First-principles data

According to PBEsol, Cr3Si-type triniobium aluminide has a volume of the conventional unit cell (8 atoms) of 135.7 Å³.
According to HSE06+D3(BJ), SSe5TiZr2 (space group Cm) has a unit cell volume (18 atoms) of 401.6 Å³.
At the r²SCAN level, AuC2Nb4Si (space group P-6m2) shows a volume of the unit cell (8 atoms) of 116.0 Å³.
According to r2SCAN+D3(BJ), calcium zirconium oxide (space group Cmcm) has a cell volume V of 250.0 Å³ and a number of formula units Z of 4.
According to r²SCAN, NaPSn (space group P4/nmm) has a cell volume (Z = 2) of 160.3 Å³ and a volume per atom of 26.71 Å³.
According to PBE, OTi9 (space group P-1) has a cell volume V (20 atoms) of 320.0 Å³.
According to HSE06, Pt6TiY (space group P4/mmm) has a unit-cell volume (8 atoms) of 127.6 Å³.
At the WC level, AuKNa2O2 (space group Pnnm) shows a conventional cell volume of 214.4 Å³ and a number of atoms in the cell of 12.
At the TPSS level, AsAu4Cs2P (space group Amm2) shows a cell volume V of 540.3 Å³ and a number of formula units Z of 2.
According to r2SCAN+D3(BJ)-ATM, Sr2AgAl (space group P21/m) has a unit cell volume of 258.8 Å³ and a number of atoms in the cell of 8.
At the r²SCAN level, HfS3Sn (space group Pnma) shows a volume of the conventional unit cell of 494.2 Å³, a number of atoms in the cell of 20 and a volume per atom of 24.71 Å³.
At the r2SCAN+rVV10 level, K4P4TiW (space group I222) shows a unit-cell volume (Z = 2) of 567.2 Å³.
At the PBEsol level, Ta2TiW (space group C2/c) shows a unit cell volume of 267.3 Å³, a number of formula units Z of 4 and a volume per atom of 16.71 Å³.
According to PET-OMAD-S+D3(BJ) (machine-learned potential), Bi3SbSe2Te4 (space group Cm) has a volume of the unit cell of 588.3 Å³, a number of atoms in the cell of 20 and a volume per atom of 29.41 Å³.
At the PBE level, CdTe2Zn (space group P3m1) shows a conventional cell volume of 131.3 Å³, a number of formula units Z of 1 and a volume per atom of 32.83 Å³.
At the r²SCAN level, Rh3S4V (space group P-43m) shows a conventional cell volume (Z = 1) of 162.9 Å³ and a volume per atom of 20.36 Å³.
According to rev-vdW-DF2, cubic Zr2C (space group Fd-3m) has a cell volume of 824.2 Å³ and a number of formula units Z of 16.
According to r2SCAN+D4, Bi2OS2 (space group P4/nmm) has a volume of the conventional unit cell (Z = 2) of 217.5 Å³.
According to PBEsol, Ag2Sc2SSe3 (space group C2) has a volume of the unit cell (16 atoms) of 410.9 Å³ and a volume per atom of 25.68 Å³.
At the BLYP level, AgCu2Se4V (space group P-42m) shows a cell volume of 220.9 Å³ and a number of atoms in the cell of 8.
At the PBE+U level, brownmillerite GaMnO5Sr2 shows a unit-cell volume (Z = 4) of 501.8 Å³ and a volume per atom of 13.94 Å³.
According to r2SCAN+rVV10, indium(I) tetrafluoroborate (space group Pnma) has a unit cell volume (Z = 4) of 354.0 Å³.
At the PET-OMAD-S (machine-learned potential) level, tellurium (space group P3121) shows a unit cell volume of 95.52 Å³ and a number of atoms in the cell of 3.
At the PET-OMAD-S (machine-learned potential) level, Li2Sn (space group Fm-3m) shows a unit-cell volume (12 atoms) of 270.9 Å³.
According to HSE06, Ba4PPt (space group P2/m) has a unit cell volume (Z = 1) of 292.9 Å³ and a volume per atom of 48.82 Å³.
According to r2SCAN0, InAl3P2As2 (space group R3m) has a unit cell volume (hexagonal axes) of 544.1 Å³ and a number of formula units Z of 3.
At the PET-MAD-S 1.6 (machine-learned potential) level, potassium hexafluorostannate(IV) (space group Fm-3m) shows a cell volume V of 592.5 Å³, a number of formula units Z of 4 and a volume per atom of 16.46 Å³.
According to MACE-MPA-0 (machine-learned potential), LaTi2CoIr (space group Cmcm) has a volume of the unit cell of 380.0 Å³, a number of atoms in the cell of 20 and a volume per atom of 19.00 Å³.
According to SevenNet-l3i5 (machine-learned potential), HfN5Ti3V (space group R3m) has a cell volume V (hexagonal axes, Z = 3) of 295.4 Å³ and a volume per atom of 9.846 Å³.
According to r2SCAN+rVV10, BiCuO2 (space group P21/m) has a unit-cell volume of 125.6 Å³, a number of formula units Z of 2 and a volume per atom of 15.70 Å³.
At the r²SCAN level, NiPd2Sn (space group P4/mmm) shows a cell volume (4 atoms) of 60.02 Å³ and a volume per atom of 15.01 Å³.
At the r2SCAN+U level, CuNiO6Se2 (space group P21/c) shows a volume of the unit cell of 224.8 Å³ and a number of formula units Z of 2.